Computed values

compound; symmetry; method; remark; result
Na2CrMoS4; #166; DFT (r2SCAN); -; net moment 0.00 μB/formula unit
beta-CaB4O7; -; DFT (r2SCAN); -; net moment 0.00 μB/formula unit
W2CrS6O3; Cmmm; DFT-PBE; another spin order may be lower; net moment 2.61 μB/formula unit
YRh3C; Pm-3m; DFT (r2SCAN); -; magnetic moment 0.00 μB per formula unit
MgPt5Si; #123; DFT (r2SCAN); -; total magnetic moment 0.00 μB/formula unit
Ti3InB4; #166; DFT (r2SCAN); -; magnetic moment 0.00 μB/formula unit
Ca2WO5; P21/c; hybrid DFT (HSE06); -; total spin moment per formula unit 0.00 μB
NaV3O7; #62; hybrid DFT (HSE06); -; total spin moment 0.00 μB/formula unit
Ti2CuCd; #99; DFT-PBEsol; -; magnetic moment per formula unit 0.00 μB
Na2BaMg2Ge2; #166; DFT-PBE; -; net magnetic moment per formula unit 0.00 μB
KNaNi2O4; #1; hybrid DFT (HSE06); -; total spin moment 0.00 μB per formula unit
MgNiF4; #65; mBJ; other calculations of this phase find no net moment; net moment 2.00 μB per formula unit